Simulation summary

Co2P3O10 (space group C2/c, no. 15); r2SCAN+U; mean Bader basin volume (Co): 9.8 Å³; mean Bader basin volume (P): 2.9 Å³; mean Bader basin volume (O): 16.2 Å³
MgAg2Au2 (space group C2/m, no. 12); r²SCAN; mean Bader basin volume (Mg): 5.8 Å³; mean Bader basin volume (Ag): 18.2 Å³; mean Bader basin volume (Au): 22.3 Å³
Sr2LaInO (space group P4/mmm, no. 123); r2SCAN+rVV10; mean Bader basin volume (Sr): 20.3 Å³; mean Bader basin volume (La): 27.2 Å³; mean Bader basin volume (In): 51.7 Å³; mean Bader basin volume (O): 15.3 Å³
NiO2 (space group R-3m); r2SCAN+U+rVV10; mean Bader basin volume (Ni): 6.6 Å³; mean Bader basin volume (O): 11.2 Å³
Sc2MnIr3Si4 (space group P-4m2, no. 115); r²SCAN; mean Bader basin volume (Sc): 11.1 Å³; mean Bader basin volume (Mn): 11.8 Å³; mean Bader basin volume (Ir): 25.7 Å³; mean Bader basin volume (Si): 11.5 Å³
Rb2BiMoO4(PO4) (space group Ibca, no. 73); r²SCAN; mean Bader basin volume (Rb): 27.0 Å³; mean Bader basin volume (Bi): 16.4 Å³; mean Bader basin volume (Mo): 11.7 Å³; mean Bader basin volume (P): 2.8 Å³; mean Bader basin volume (O): 17.5 Å³
Ti3Fe2Ga3 (space group P-62m, no. 189); r²SCAN; mean Bader basin volume (Ti): 10.5 Å³; mean Bader basin volume (Fe): 15.8 Å³; mean Bader basin volume (Ga): 18.1 Å³
Ca3Zn2In9 (space group Immm, no. 71); r²SCAN; mean Bader basin volume (Ca): 15.8 Å³; mean Bader basin volume (Zn): 20.6 Å³; mean Bader basin volume (In): 28.9 Å³
Co5Ni5Pt2 (space group C2/m, no. 12); r²SCAN; mean Bader basin volume (Co): 10.4 Å³; mean Bader basin volume (Ni): 10.8 Å³; mean Bader basin volume (Pt): 16.3 Å³
PrP5 (space group P2_1/m, no. 11); r²SCAN; mean Bader basin volume (Pr): 20.9 Å³; mean Bader basin volume (P): 22.1 Å³
BaZnSn (space group P6_3/mmc, no. 194); r²SCAN; mean Bader basin volume (Ba): 30.0 Å³; mean Bader basin volume (Zn): 24.3 Å³; mean Bader basin volume (Sn): 40.8 Å³
Ca6Pd2Al (space group Immm, no. 71); r²SCAN; mean Bader basin volume (Ca): 19.1 Å³; mean Bader basin volume (Pd): 46.5 Å³; mean Bader basin volume (Al): 54.2 Å³